Crystal	Space group	System	Method	Remark	Result
Hg2Ge2AsP3	C2	C on As's site	hybrid DFT (HSE06)	-	transition level above valence band (0/-1) 0.00 eV; transition level below conduction band (0/-1) 0.49 eV
rhombohedral Al8PAs7	#160	-	DFT (PBEsol)	-	electron effective mass 0.32 electron masses
orthorhombic W3MoRu12	#25	neutral tungsten vacancy defect (Vac_W) (site 3 of 3), 32-atom supercell, elemental reference states	hybrid DFT (HSE06)	doubtful: it includes the strain energy of another functional's geometry	formation energy 3.99 eV
CaMg(AsO4)F	C2/c	interstitial H, in the growth that favours it most	r2SCAN with HSE06 band edges	-	formation energy with Fermi level in mid gap 0.83 eV
monoclinic RuOsTe4	#10	-	DFT (r2SCAN)	-	formation energy -0.27 eV per atom
triclinic Ag8Te3Se	#1	electrons	HSE06 + SOC	-	Seebeck coefficient at 900 K (doping 1e+18 per cm³) -252 μV/K; Seebeck coefficient at 900 K (doping 1e+19 per cm³) -238 μV/K; Seebeck coefficient at 900 K (doping 1e+20 per cm³) -94 μV/K
monoclinic Ca4Ni3C4N	#12	-	DFT (r2SCAN)	-	magnetic moment 0.00 μB per atom
tetragonal V2AuGa	#129	-	DFT (r2SCAN)	-	colour CIELAB (L*) 78; colour CIELAB (a*) -1; colour CIELAB (b*) -2; colour CIELAB (C*) 2
orthorhombic ScI2Br	#71	-	r2SCAN + SOC	-	valence spin splitting 0.00 meV; valence spin splitting coefficient α 0.00 eV Å; conduction spin splitting 0.00 meV; conduction spin splitting coefficient α 0.00 eV Å
tetragonal Zr2Pt9Bi	#123	-	DFT (r2SCAN)	-	interband ε2 (3 eV) 29; interband ε2 (5 eV) 9.9
orthorhombic Ta2Au	#69	(115) facet	DFT (r2SCAN)	-	surface energy 2.29 J/m²
chalcopyrite MgSiAs2	I-42d	Al on Si's site	hybrid DFT (HSE06)	further charges may be stable	transition level above valence band (0/-1) 0.12 eV; transition level below conduction band (0/-1) 1.69 eV
Mg2AgGa	P4/mmm	-	DFT (r2SCAN)	metallic, and in good metals electrons carry most of the heat	bulk over shear modulus 2.87; longitudinal sound speed 4.21 km/s; transverse sound speed 2.05 km/s; mean sound speed 2.31 km/s; Debye temperature 261 K; minimum lattice thermal conductivity 0.67 W/(m K)
tetragonal VCrPt14	#123	-	DFT (r2SCAN)	-	states at the Fermi level per eV per atom of its element (V 3d) 1.29; states at the Fermi level per eV per atom of its element (Cr 3d) 1.10; states at the Fermi level per eV per atom of its element (Pt 5d) 1.08
tetragonal Ba2CuSi2O7	#113	Cu 2p core level, reference: copper, in space group 225	DFT (r2SCAN)	Divalent Cu's line probably comes out about 2 eV too low, so even the shift's sign may be wrong	initial state part of the shift -1.15 eV
orthorhombic Sr2Bi2O5	#62	calculated at 300 K	DFT (r2SCAN)	-	median speed (heat carriers along the best direction) 1.4 km/s; median lifetime (heat carriers along the best direction) 23 ps